Simulation summary

HSEsol gives B1 HoN (remark: not the ground state) a net moment of 4.0 μB/formula unit.
r2SCAN+rVV10 predicts that AlS [R3m, no. 160] has a net moment of 0.00 μB/formula unit.
DFT (r2SCAN) predicts that Rh₆FeCe [P4/mmm, no. 123] has a net moment of 0.00 μB/formula unit.
vdW-DF3-opt2 gives Mn₂SrAs₂ [P3̄m1, no. 164] (remark: in its own antiferromagnetic order) a net moment of 0.00 μB/formula unit.
r2SCAN+U predicts that potassium jarosite (KFe₃S₂O₁₄H₆) has a net moment of 5.00 μB/formula unit.
r2SCAN+rVV10 predicts that antiperovskite AlY₃C has a net moment of 0.00 μB/formula unit.
DFT-PBE predicts that HfNiCd [P-62m] has a net moment of 0.00 μB/formula unit.
hybrid DFT (HSE06) gives cubanite (Fe₂CuS₃) (remark: in its own antiferromagnetic order) a net moment of 0.00 μB/formula unit.
PBEsol+SOC gives PtNiBr₆ [R3̄, no. 148] (remark: not the ground state) a net moment of 1.97 μB/formula unit.
DFT (r2SCAN) predicts that K3OsN3 [Cmcm] has a net moment of 0.00 μB/formula unit.
DFT (r2SCAN) gives MgMn2B6 [Immm] a net moment of 0.00 μB/formula unit.
r2SCAN+rVV10 predicts that Ni₂CsTe₃ [P3̄m1, no. 164] has a net moment of 0.00 μB/formula unit.
HSE12s gives ZnCo₃Mn₅Ta₃ [P3m1, no. 156] (remark: another spin order may be lower) a net moment of 19.51 μB/formula unit.
r2SCAN+U predicts that UTl₂CsCl₆ [R3, no. 146] has a net moment of 3.0 μB/formula unit.
DFT (r2SCAN) gives MoKN₂ [I4̄2d, no. 122] a net moment of 0.00 μB/formula unit.
DFT (r2SCAN) predicts that TaCu₂AgTe₄ [P4̄2m, no. 111] has a net moment of 0.00 μB/formula unit.
DFT-PBE gives Mn₂CsP₂ [I4/mmm, no. 139] (remark: other calculations of this phase find no net moment) a net moment of 3.65 μB/formula unit.
OFR2 gives NpAu2Sn2 [I4/mmm] (remark: not the ground state) a net moment of 4.24 μB/formula unit.
DFT (r2SCAN) gives phoenicochroite (CrPb₂O₅) a net moment of 0.00 μB/formula unit.
vdW-DF3-opt2 predicts that NbTa₂Se₂S₄ [Cm, no. 8] has a net moment of 0.00 μB/formula unit.
r2SCAN+rVV10 gives Y₈As₄S₃ [C2/m, no. 12] a net moment of 0.00 μB/formula unit.
DFT (r2SCAN) gives Ni₈MnY₃ [R3̄m, no. 166] a net moment of 5.22 μB/formula unit.
rev-vdW-DF2 predicts that NbSnS₂ [P6₃/mmc, no. 194] has a net moment of 0.00 μB/formula unit.
DFT (r2SCAN) predicts that Al₃NiHf₂ [R3̄m, no. 166] has a net moment of 0.00 μB/formula unit.